When a KNbO3(010) (Amm2)/MgSe(100) (Fm-3m) heterostructure is calculated with r2SCAN+rVV10 with HSE06 band edges, the band offset VBM(KNbO3) − VBM(MgSe) is -3.49 eV and the band offset CBM(KNbO3) − CBM(MgSe) is -2.74 eV.

We ran r2SCAN+rVV10 with HSE06 band edges on an AuBr(001) (P4_2/ncm)/Si(110) (Fd-3m) heterostructure, lattice match 2 and found that its band offset VBM(AuBr) − VBM(Si) is 0.0846 eV and its band offset CBM(AuBr) − CBM(Si) is 1.47 eV.

We ran r2SCAN+rVV10 with HSE06 band edges on a NaCl(110) (Fm-3m)/PbTiO3(100) (P4mm) heterostructure and found that its band offset VBM(NaCl) − VBM(PbTiO3) is -0.64 eV and its band offset CBM(NaCl) − CBM(PbTiO3) is 3.19 eV.

When a RuSe2(100) (Pa-3)/MgSiAs2(001) (I-42d) heterostructure is calculated with r2SCAN+rVV10 with HSE06 band edges, the band offset VBM(RuSe2) − VBM(MgSiAs2) is -0.130 eV and the band offset CBM(RuSe2) − CBM(MgSiAs2) is -0.660 eV.

We ran r2SCAN+rVV10 with HSE06 band edges on a ZnF2(110) (P4_2/mnm)/InGaSb2(100) (P-4m2) [zincblende (110)] heterostructure, lattice match 2 and found that its band offset VBM(ZnF2) − VBM(InGaSb2) is -5.33 eV and its band offset CBM(ZnF2) − CBM(InGaSb2) is 0.715 eV.

We ran r2SCAN+rVV10 with HSE06 band edges on a Ge2Sb2Te5(0001) (P-3m1)/LuNbO4(010) (C2/c) heterostructure and found that its band offset VBM(Ge2Sb2Te5) − VBM(LuNbO4) is 3.83 eV and its band offset CBM(Ge2Sb2Te5) − CBM(LuNbO4) is -1.04 eV.

We ran r2SCAN+rVV10 with HSE06 band edges on Pbcn CaNb2O6(010) on R-3c Al2O3(01-12) and found that its band offset VBM(CaNb2O6) − VBM(Al2O3) is -0.599 eV and its band offset CBM(CaNb2O6) − CBM(Al2O3) is -3.51 eV.

When an AlP(100) (F-43m)/AlNbO4(001) (C2/m) heterostructure is calculated with r2SCAN+rVV10 with HSE06 band edges, the band offset VBM(AlP) − VBM(AlNbO4) is 3.61 eV and the band offset CBM(AlP) − CBM(AlNbO4) is 0.761 eV.

We ran r2SCAN+rVV10 with HSE06 band edges on an YAlO3(001) (Pnma)/LaAlO3(110) (Pm-3m) heterostructure and found that its band offset VBM(YAlO3) − VBM(LaAlO3) is -0.0622 eV and its band offset CBM(YAlO3) − CBM(LaAlO3) is 2.42 eV.

We ran r2SCAN+rVV10 with HSE06 band edges on a ZrO2(111) (Fm-3m)/OsSb2(110) (Pnnm) heterostructure and found that its band offset VBM(ZrO2) − VBM(OsSb2) is -2.72 eV and its band offset CBM(ZrO2) − CBM(OsSb2) is 1.39 eV.

When an YCrO3(110) (Pnma)/TiO2(101) (P4_2/mnm) heterostructure is calculated with r2SCAN+rVV10 with HSE06 band edges, the band offset VBM(YCrO3) − VBM(TiO2) is -0.121 eV and the band offset CBM(YCrO3) − CBM(TiO2) is 0.937 eV.

We ran r2SCAN+rVV10 with HSE06 band edges on an InS(010) (Pnnm)/AlInP2(100) (P-4m2) [zincblende (110)] heterostructure and found that its band offset VBM(InS) − VBM(AlInP2) is 0.00549 eV and its band offset CBM(InS) − CBM(AlInP2) is -0.294 eV.

We ran r2SCAN+rVV10 with HSE06 band edges on I41/amd TbAsO4(100) on Cmcm CaPtO3(010) (remark: 4f levels left out) and found that its band offset VBM(TbAsO4) − VBM(CaPtO3) is -4.53 eV and its band offset CBM(TbAsO4) − CBM(CaPtO3) is -1.64 eV.

When a KTaO3(110) (Pm-3m)/CdS(110) (F-43m) heterostructure is calculated with r2SCAN+rVV10 with HSE06 band edges, the band offset VBM(KTaO3) − VBM(CdS) is -1.42 eV and the band offset CBM(KTaO3) − CBM(CdS) is -0.103 eV.

When an Al2Ge2O7(100) (C2/c)/Ca3BN3(110) (P4/mmm) heterostructure is calculated with r2SCAN+rVV10 with HSE06 band edges, the band offset VBM(Al2Ge2O7) − VBM(Ca3BN3) is -2.98 eV and the band offset CBM(Al2Ge2O7) − CBM(Ca3BN3) is 1.39 eV.

When a PrOI(001) (P4/nmm)/RbNdS2(10-14) (R-3m) heterostructure is calculated with r2SCAN+rVV10 with HSE06 band edges (remark: 4f levels left out), the band offset VBM(PrOI) − VBM(RbNdS2) is -1.51 eV and the band offset CBM(PrOI) − CBM(RbNdS2) is -0.262 eV.

We ran r2SCAN+rVV10 with HSE06 band edges on a ScPtSb(110) (F-43m)/GeO2(110) (P4_2/mnm) heterostructure and found that its band offset VBM(ScPtSb) − VBM(GeO2) is 3.93 eV and its band offset CBM(ScPtSb) − CBM(GeO2) is 0.96 eV.

We ran r2SCAN+rVV10 with HSE06 band edges on a Ge4As2Te7(0001) (R-3m)/ScCl3(0001) (R-3) heterostructure and found that its band offset VBM(Ge4As2Te7) − VBM(ScCl3) is 4.36 eV and its band offset CBM(Ge4As2Te7) − CBM(ScCl3) is -0.629 eV.

When a Sc2S3(001) (Fddd)/Ar(110) (Fm-3m) heterostructure is calculated with r2SCAN+rVV10 with HSE06 band edges, the band offset VBM(Sc2S3) − VBM(Ar) is 5.63 eV and the band offset CBM(Sc2S3) − CBM(Ar) is -2.85 eV.

When a BaTiSi3O9(0001) (P-6c2)/InGaO3(0001) (P6_3/mmc) heterostructure is calculated with r2SCAN+rVV10 with HSE06 band edges, the band offset VBM(BaTiSi3O9) − VBM(InGaO3) is 0.513 eV and the band offset CBM(BaTiSi3O9) − CBM(InGaO3) is 2.28 eV.

When an AlSb(111)A (F-43m)/InP(111)B (F-43m) heterostructure, lattice match 4 is calculated with DFT-HSE06 (remark: not checked against measurements), the band offset VBM(AlSb) − VBM(InP) is 0.85 eV and the band offset CBM(AlSb) − CBM(InP) is 1.02 eV.

When a Mg4Ta2O9(0001) (P-3c1)/MgTe(10-10) (P6_3mc) heterostructure is calculated with r2SCAN+rVV10 with HSE06 band edges, the band offset VBM(Mg4Ta2O9) − VBM(MgTe) is -3.28 eV and the band offset CBM(Mg4Ta2O9) − CBM(MgTe) is -0.504 eV.

We ran r2SCAN+rVV10 with HSE06 band edges on a HfO2(001) (P4_2/nmc)/Cu2CdGeSe4(001) (I-42m) heterostructure and found that its band offset VBM(HfO2) − VBM(Cu2CdGeSe4) is -4.10 eV and its band offset CBM(HfO2) − CBM(Cu2CdGeSe4) is 1.38 eV.

When a BaAgSb(10-10) (P6_3/mmc)/ZnTe(110) (F-43m) heterostructure is calculated with r2SCAN+rVV10 with HSE06 band edges, the band offset VBM(BaAgSb) − VBM(ZnTe) is 1.44 eV and the band offset CBM(BaAgSb) − CBM(ZnTe) is -0.23 eV.